LDA run on AlSiS3 in P-31m, #162 finished: conventional cell volume (10 atoms) = 186.2 Å³, volume per atom = 18.62 Å³
PET-OMat-S (machine-learned potential) run on Pb2CdBeS4 in P3m1 finished: conventional cell volume (8 atoms) = 214.1 Å³, volume per atom = 26.76 Å³
r²SCAN+rVV10 run on Ge2Si3Se5 in C222, #21 finished: conventional cell volume = 4162 Å³, number of formula units Z = 16, volume per atom = 26.01 Å³
HSE run on Cd4MnSe4Te in I-4, #82 finished: conventional cell volume (Z = 2) = 590.0 Å³